DFT results

formula	space group	case	method	remark	result
O9 Pb3 Ti2 Zr1	Cm	antisite Pb on the Zr sublattice (Pb_Zr)	r²SCAN with HSE06 band edges	-	full width at half maximum of the emission band at 300 K for electron capture at charge -1 0.62 eV
Al4 Ca1 S7	Pmn2_1	S self-interstitial (S_i)	r²SCAN with HSE06 band edges	further charges may be stable	emission FWHM at 300 K for hole capture in charge state -2 0.45 eV
CaAu2O4	I41/a	Co on Ca's site	r²SCAN with HSE06 band edges	-	full width at half maximum of the emission band at 300 K for electron capture at charge +1 0.31 eV
Cu1 Ge1 La3 Se7	P6_3	Sb incorporated on the Ge sublattice (Sb_Ge)	r²SCAN+rVV10 with HSE06 band edges	-	emission FWHM at 300 K for hole capture in charge state 0 0.30 eV
4H-SiC	P6_3mc	W incorporated on the Si sublattice (W_Si), Wyck. 2a, frac. coords. 0 0 0	r²SCAN with HSE06 band edges	-	emission FWHM at 300 K for hole capture in charge state 0 0.43 eV
dolomite-type MgSn(BO3)2	-	N incorporated on the O sublattice (N_O)	r²SCAN with HSE06 band edges	-	emission FWHM at 300 K for hole capture in charge state -1 0.81 eV
Dy2O3	Ia-3	O vacancy	DD-RSH-CAM	-	emission FWHM at 300 K for hole capture in charge state +1 0.60 eV
lime (CaO)	-	Ce incorporated on the Ca sublattice (Ce_Ca)	r²SCAN with HSE06 band edges	further charges may be stable	emission FWHM at 300 K for hole capture in charge state +1 0.61 eV
Ge2 S4 Si1	P2_1/c	As incorporated on the Ge sublattice (As_Ge), 4e (0.03, 0.17, 0.28)	r²SCAN+rVV10 with HSE06 band edges	further charges may be stable	emission FWHM at 300 K for hole capture in charge state -1 0.47 eV
ordered Mg0.5Cd0.25Zn0.25O	I-42m	Li incorporated on the Cd sublattice (Li_Cd)	r²SCAN with HSE06 band edges	further charges may be stable	full width at half maximum of the emission band at 300 K for electron capture at charge 0 0.57 eV
LaPS4	I41/acd	Hf on La's site, site 8a at 0 0.25 0.38	r²SCAN+rVV10 with HSE06 band edges	further charges may be stable	emission FWHM at 300 K for hole capture in charge state -1 0.55 eV
double perovskite Sr₂SmSbO₆	-	substitutional magnesium on the samarium site	r²SCAN with HSE06 band edges	-	full width at half maximum of the emission band at 300 K for electron capture at charge 0 0.70 eV
In2 S2 Se2 Zn1	P1	N incorporated on the S sublattice (N_S), Wyck. 1a, frac. coords. 0.35 0.37 0.25	r²SCAN+rVV10 with HSE06 band edges	-	full width at half maximum of the emission band at 300 K for electron capture at charge 0 0.38 eV
baddeleyite (ZrO2)	-	N incorporated on the O sublattice (N_O), 4e (0.43, 0.17, 0.66)	HSE06	further charges may be stable	full width at half maximum of the emission band at 300 K for electron capture at charge 0 0.70 eV
gamma-Y2Si2O7	P21/c	N on O's site, site 2a at 0 0 0	r²SCAN with HSE06 band edges	-	full width at half maximum of the emission band at 300 K for electron capture at charge 0 0.81 eV
Hf3 N2 O3	Cm	vacancy on the O sublattice (V_O), Wyck. 2a, frac. coords. 0.81 0 0.32	r²SCAN with HSE06 band edges	further charges may be stable	full width at half maximum of the emission band at 300 K for electron capture at charge +2 0.57 eV
cubic BaSnO3	Pm-3m	vacancy on the O sublattice (V_O)	r²SCAN with HSE06 band edges	further charges may be stable	emission FWHM at 300 K for hole capture in charge state +1 0.54 eV
B1 Ca3 O3 Sb1	P6_3/mmc	antisite Sb on the O sublattice (Sb_O)	r²SCAN with HSE06 band edges	further charges may be stable	emission FWHM at 300 K for hole capture in charge state -1 0.45 eV
Ga2 O4 Sr1	P2_1/c	F incorporated on the O sublattice (F_O), 4e (0.19, 0.72, 0.42)	r²SCAN with HSE06 band edges	-	emission FWHM at 300 K for hole capture in charge state 0 0.84 eV
O8 Sr6 Ti1	Fm-3m	Ti self-interstitial (Ti_i)	r²SCAN with HSE06 band edges	further charges may be stable	emission FWHM at 300 K for hole capture in charge state +3 0.66 eV
Se3 Zr1	P2_1/m	P incorporated on the Se sublattice (P_Se), 2e (0.04, 0.25, 0.83)	r²SCAN+rVV10 with HSE06 band edges	-	full width at half maximum of the emission band at 300 K for electron capture at charge 0 0.27 eV
La3AlO6	Cmc21	Mg on La's site, site 8b at 0.19 0.39 0.04	r²SCAN with HSE06 band edges	further charges may be stable	full width at half maximum of the emission band at 300 K for electron capture at charge 0 0.80 eV
anatase TiO2	I41/amd	interstitial Ti	r²SCAN with HSE06 band edges	further charges may be stable	emission FWHM at 300 K for hole capture in charge state +3 0.64 eV
PbSb2O6-type CaSb2O6	P-31m	Sb self-interstitial (Sb_i)	r²SCAN with HSE06 band edges	further charges may be stable	full width at half maximum of the emission band at 300 K for electron capture at charge +2 0.55 eV